Formula, Space group, experimental value, Functional, Remark, Result
NiV2O5, "P-1, No. 2", -, r²SCAN+U, -, theoretical density 4.49 g/cm³; E_compound − E_competing phases 10 meV atom⁻¹
CsSc2ZrTe2, "P4/mmm, No. 123", -, PBEsol, -, theoretical density 5.69 g/cm³; Fermi-level density of states 0.52 per eV per atom
(Al2O3)0.86(Y2O3)0.14 glass, -, -, r²SCAN+rVV10, a learned potential made the glass, density (d) 3.479 g/cm³; Young's modulus 138 GPa; average cation coordination number 4.70; avg. bond length 1.898 angstrom; energy of formation from the elements -3.32 eV atom⁻¹
CaGeN2, I-42d, -, r2SCAN, -, theoretical density 4.45 g/cm³; E_compound − E_competing phases 7 meV atom⁻¹; cohesive energy Ec 4.68 eV atom⁻¹
Y3CN, "P3m1, No. 156", -, r2SCAN, -, theoretical density 4.93 g/cm³; cohesive energy Ec 5.95 eV atom⁻¹; Fermi-level density of states 0.294 per eV per atom
Ag17As33S50 glass, -, -, r²SCAN+rVV10, a learned potential made the glass, mass per unit volume 4.26 g/cm³
Sr2HgSbO6, "C2/m, No. 12", -, r²SCAN+rVV10, -, theoretical density 6.94 g/cm³; E_compound − E_competing phases 93 meV atom⁻¹; cohesive energy Ec 4.44 eV atom⁻¹
non-crystalline Fe88P12, -, -, r2SCAN, a learned potential made the glass; some cells are partly ordered, mass per unit volume 7.29 g/cm³
LuRhO3, "Pca21, No. 29", -, r2SCAN, -, theoretical density 9.34 g/cm³; cohesive energy Ec 5.93 eV atom⁻¹
Y6B, "R-3m, No. 166", -, r2SCAN, -, theoretical density 4.22 g/cm³; E_compound − E_competing phases 152 meV atom⁻¹; cohesive energy Ec 4.40 eV atom⁻¹; Fermi-level density of states 0.63 per eV per atom
BiF3, "P63/mmc, No. 194", BiF3 (phase not stated): density = 8.3 g/cm³, r2SCAN, -, theoretical density 8.57 g/cm³
60.4HfO2·35.4SiO2·4.2Ta2O5 glass, -, -, r²SCAN+rVV10, a learned potential made the glass, density (d) 6.612 g/cm³; Young's modulus 105.088 GPa; average cation coordination number 5.390; avg. bond length 1.971 angstrom; energy of formation from the elements -3.368 eV atom⁻¹
Sr2Sc2Te5, "Pnma, No. 62", -, r2SCAN, -, theoretical density 5.12 g/cm³; cohesive energy Ec 4.19 eV atom⁻¹
MgZr4C3, "P63/mmc, No. 194", -, r2SCAN, -, theoretical density 5.45 g/cm³; E_compound − E_competing phases 28 meV atom⁻¹; cohesive energy Ec 6.70 eV atom⁻¹; Fermi-level density of states 0.32 per eV per atom
NiPd5, "R32, No. 155", -, r2SCAN, -, theoretical density 11.3 g/cm³
non-crystalline Co67Fe11Zr11B11, -, -, r2SCAN, a learned potential made the glass, density (d) 8.097 g/cm³; energy of formation from the elements -0.019 eV atom⁻¹
monoclinic NaNiO2, -, density = 4.72 g/cm³ (monoclinic low-temperature form), r²SCAN+U, -, theoretical density 4.80 g/cm³; E_compound − E_competing phases -28 meV atom⁻¹
Li2Ni12P7, P-6, -, r²SCAN+rVV10, -, theoretical density 6.45 g/cm³; E_compound − E_competing phases -19 meV atom⁻¹; cohesive energy Ec 4.75 eV atom⁻¹; Fermi-level density of states 0.52 per eV per atom
34.2In2O3·29.5ZnO·24.2SnO2·12.1HfO2 glass, -, -, r²SCAN+rVV10, a learned potential made the glass, mass per unit volume 6.90 g/cm³
amorphous Hf42Al34Ta24 oxide, -, -, r²SCAN+rVV10, a learned potential made the glass, density (d) 7.344 g/cm³; Young's modulus 135.367 GPa; average cation coordination number 5.646; avg. bond length 1.990 angstrom; energy of formation from the elements -3.379 eV atom⁻¹
TaNb5, "Cmmm, No. 65", -, PBEsol, -, theoretical density 10.19 g/cm³; nearest-neighbor distance averaged over all atoms 2.827 angstrom; lattice parameter a 4.630 angstrom; unit-cell edge length b 9.829 angstrom; c 4.625 angstrom; average nearest-neighbor distance at the 8-coordinate Nb site 2.834 angstrom
Ti2Ni3As4, "P-3m1, No. 164", -, r²SCAN+rVV10, -, theoretical density 6.98 g/cm³; E_compound − E_competing phases 61 meV atom⁻¹; cohesive energy Ec 4.71 eV atom⁻¹; Fermi-level density of states 0.61 per eV per atom
Nb3Ru2, P4/mmm, -, r2SCAN, -, theoretical density 9.85 g/cm³
40.8Al2O3·59.2HfO2 glass, -, -, r²SCAN+rVV10, a learned potential made the glass, mass per unit volume 6.39 g/cm³
amorphous Si52Y40B8 oxynitride with 51% N, -, -, r²SCAN+rVV10, a learned potential made the glass, density (d) 3.902 g/cm³; Young's modulus 124.587 GPa; average cation coordination number 4.842; avg. bond length 2.038 angstrom; energy of formation from the elements -2.306 eV atom⁻¹
BaVAsO6, "P-31m, No. 162", -, HSE06, -, theoretical density 4.901 g/cm³; nearest-neighbor distance averaged over all atoms 1.939 angstrom; lattice parameter a 4.948 angstrom; c 11.48 angstrom
HfNb2O7, "Pnna, No. 52", -, r²SCAN+rVV10, -, theoretical density 6.51 g/cm³; E_compound − E_competing phases 36 meV atom⁻¹; cohesive energy Ec 7.19 eV atom⁻¹
Ge47S53 glass, -, -, r²SCAN+rVV10, a learned potential made the glass, mass per unit volume 3.50 g/cm³
Ca2CuInGeAs, "P21/m, No. 11", -, r2SCAN, -, theoretical density 5.17 g/cm³; cohesive energy Ec 3.53 eV atom⁻¹; Fermi-level density of states 0.225 per eV per atom
Sc2Au2Sn, "P4/mbm, No. 127", -, r2SCAN, -, theoretical density 9.83 g/cm³; E_compound − E_competing phases 50 meV atom⁻¹; cohesive energy Ec 4.44 eV atom⁻¹; Fermi-level density of states 0.34 per eV per atom
AuCu3-type LaSn3, -, -, r²SCAN+rVV10, -, theoretical density 7.55 g/cm³; E_compound − E_competing phases -9 meV atom⁻¹; cohesive energy Ec 4.27 eV atom⁻¹; Fermi-level density of states 0.70 per eV per atom
AlTi4N4, P63/mmc, -, r2SCAN, -, theoretical density 4.99 g/cm³; E_compound − E_competing phases 40 meV atom⁻¹; cohesive energy Ec 6.34 eV atom⁻¹; Fermi-level density of states 0.24 per eV per atom